Calculated properties

tetragonal ordered Mg₀.₂₅Cd₀.₇₅Te (space group I4̄2m), cadmium vacancy (V_Cd), defect at 4d (0, 0.5, 0.25), synthesis conditions under which it forms most readily
functional: r²SCAN+rVV10 with HSE06 band edges
remark: further charges may be stable
formation energy with Fermi level at valence band top (charge +3): 1.88 eV
formation energy with Fermi level at valence band top (charge +2): 1.70 eV
formation energy with Fermi level at valence band top (charge 0): 2.14 eV
formation energy with Fermi level at valence band top (charge -1): 2.40 eV
formation energy with Fermi level at valence band top (charge -2): 3.34 eV

monoclinic Al₈Mo₂W (space group C2/m)
functional: r²SCAN
field gradient Vzz (W): -29.3 ×10²¹ V/m²
field gradient's asymmetry (W): 0.01
field gradient Vzz (Mo): -10.3 ×10²¹ V/m²
field gradient's asymmetry (Mo): 0.41
quadrupole coupling size (Mo): 5.46 MHz
highest NQR line (Mo): 1.59 MHz

ZnCdGe2P2As2 (space group C2)
functional: HSE
mean electron mass: 0.08 electron masses

orthorhombic SnRa (space group Cmcm)
functional: r²SCAN
density: 6.65 g/cm³
energy above competing phases: -54 meV/atom
cohesive energy: 3.07 eV/atom
states at Fermi level: 0.24 per eV per atom

tetragonal ordered GaSb₀.₅P₀.₅ (space group P4̄m2)
functional: r²SCAN+SOC
r2SCAN gap with the coupling: 0.36 eV

tetragonal InCuLa₂ (space group P4/mmm)
functional: r²SCAN
nearest neighbours (La–Cu): 3.17 Å
nearest neighbours (La–In): 3.43 Å

orthorhombic ordered Rb₀.₅K₂.₅OCl (space group Amm2)
functional: r²SCAN+rVV10
nearest neighbours (K–O): 2.56 Å
nearest neighbours (Rb–O): 2.73 Å
nearest neighbours (K–Cl): 3.14 Å

inverse trirutile WCr₂O₆
functional: r²SCAN
free path beyond which half of the heat is carried at 300 K by the Boltzmann equation in r2SCAN: 149.8 nm
share of the heat-carrying phonons' scattering that is by four-phonon collisions at 300 K by the Boltzmann equation in r2SCAN: 3.0 %

Al-terminated LiAlO₂(101)–Ba(110) interface
functional: r²SCAN+rVV10
spacing: 1.38 Å

monoclinic CrMn₂Se₆ (space group C2/m)
functional: r²SCAN+SOC
spin magnetisation: 0.50 T

rhombohedral AgPd₄Mg₃ (space group R3̄m)
functional: r²SCAN
resistivity times mean free path along worst axis: 11.3 ×10⁻¹⁶ Ω m²

a-Ge₀.₉La₀.₁O₁.₄₂N₀.₃₅ on top of GaN
functional: r²SCAN with hybrid band edges
remark: a learned potential made the glass
hole barrier: 1.014 eV

cubic GaN(110) on a rhombohedral Bi₄Te₃(101̄4) substrate
functional: r²SCAN+rVV10
work of separation: 1.37 J/m²
shortest distance across: 2.29 Å
interface dipole: 0.87 eV

La8AuAl2 (space group C2/m)
functional: r²SCAN
elastic constant (C44): 24.0 GPa
elastic constant (C55): 7.8 GPa
elastic constant (C66): 19.6 GPa
elastic constant (C15): -1.7 GPa
elastic constant (C25): -0.9 GPa
elastic constant (C35): -3.0 GPa

monoclinic LaPO₄ (space group P2₁/c), (001) surface, terminated by half a plane of O, with La beneath, from the bulk band edges
functional: HSE
surface electron affinity: 1.02 eV

V(OH)F (space group P212121)
functional: r²SCAN+U
largest spin moment within a sphere: 2.28 μB
best other order less best altermagnet: -0.4 meV per magnetic atom

tetragonal Os₂NpSi₂ (space group I4/mmm)
functional: r²SCAN
states at the Fermi level per eV per atom of its element (Np 6d): 0.32
states at the Fermi level per eV per atom of its element (Np 5f): 0.49
states at the Fermi level per eV per atom of its element (Os 5d): 0.52
states at the Fermi level per eV per atom of its element (Si 3p): 0.13

triclinic Cu₃MnSe₄O₁₂ (space group P1̄)
functional: r²SCAN+U
electrons per atom (filled shells, Cu 3d): 9.2
band centre from the valence band top (filled shells, Cu 3d): -4.45 eV
electrons per atom (filled shells, Mn 3d): 5.1
band centre from the valence band top (filled shells, Mn 3d): -2.80 eV
electrons per atom (filled shells, Se 4p): 2.0
band centre from the valence band top (filled shells, Se 4p): -5.97 eV

cubic Cu₃Ti₃O (space group Fd3̄m)
functional: r²SCAN
remark: without LO-TO splitting
top optical phonon: 509 cm⁻¹

monoclinic Al₈Mo₃ (space group C2/m), dilute Pd dopant
functional: r²SCAN
remark: it replaces Mo
heat of solution at saturation: 0.77 eV
change of volume: 0.1 Å³ per solute atom

orthorhombic MoMg₃N₄ (space group Pmn2₁), p-type transport
functional: HSE06+SOC
Seebeck coefficient at 600 K (doping 1e+18 per cm³): 793 μV/K
Seebeck coefficient at 600 K (doping 1e+19 per cm³): 594 μV/K
Seebeck coefficient at 600 K (doping 1e+20 per cm³): 397 μV/K
Seebeck coefficient at 600 K (doping 1e+21 per cm³): 210 μV/K

Fm-3m Cu(111) on R-3m Bi2Te2S(0001)
functional: r²SCAN+rVV10
remark: this method failed a lab check: work of separation
work of separation: 0.940 J/m²

orthorhombic ordered MnAs₀.₇₅P₀.₂₅ (space group Pmm2)
functional: r²SCAN
magnetisation: 1.25 T
spin polarisation at Fermi level: 8 %

tetragonal MgSiAs₂(110)/tetragonal ZnGeAs₂(110) stack
functional: HSE
remark: not checked against measurements
valence offset (film less substrate): -0.57 eV
conduction offset (film less substrate): 0.14 eV

monoclinic NbOBr₂ (space group C2)
functional: HSE
electronic permittivity: 5.18
refractive index: 2.28
birefringence: 0.563
reflectance below the gap: 0.152
electronic polarisability: 12.7 Å³ per formula unit

Sm2Cu3As3 (space group Pnma)
functional: HSE
remark: 4f levels left out
calculated band gap: 0.00 eV

orthorhombic BaFrSb (space group Pnma)
functional: r²SCAN+rVV10
volume: 48.1 Å³ per atom

tetragonal SnAl₂Y (space group P4/mmm)
functional: r²SCAN
shear modulus: 27.8 GPa
Young's modulus: 73.7 GPa
Poisson ratio: 0.32
density: 5.09 g/cm³
hydrostatic bulk modulus: 69.6 GPa
universal anisotropy index: 0.16

monoclinic Sc₃SeS (space group P2/m)
functional: GGA-PBEsol
lowest optical phonon at the zone centre (negative if imaginary): 106.1 cm⁻¹

monoclinic IrCdSr₂O₆ (space group P2₁/c)
functional: r²SCAN
electron density of states mass: 6.5 m_e
effective density of conduction states at 300 K: 4.1e+20 per cm³
distance to the next conduction band of its spin: 0.01 eV
hole mass: 3.1 m_e
hole density of states mass: 3.1 m_e
effective density of valence states at 300 K: 1.4e+20 per cm³

tetragonal Bi₂O₂Se (space group I4/mmm)
functional: r²SCAN+SOC
remark: The undoped crystal's own electrons and holes change the coefficient by 10 μV/K or more up to 10¹⁸ per cm³ at 600 K and up to 10¹⁹ at 900 K, and the second set's often at heavier doping and lower temperature too. Those values, of which some even have their sign reversed, hang on the gap, and on giving electrons and holes the same relaxation time. r2SCAN usually makes a gap too narrow. HSE06 gives these bands a gap of 0.82 eV
undoped Seebeck coefficient with scattering by density of states (600 K): -453 μV/K
undoped Seebeck coefficient with scattering by density of states (900 K): -291 μV/K

Ag2BiGeSe4 (space group Pmn21)
functional: r²SCAN+rVV10
field gradient Vzz (Ag): 10.0 ×10²¹ V/m²
field gradient's asymmetry (Ag): 0.36
field gradient Vzz (Bi): -74.7 ×10²¹ V/m²
field gradient's asymmetry (Bi): 0.21
quadrupole coupling size (Bi): 762 MHz
highest NQR line (Bi): 127 MHz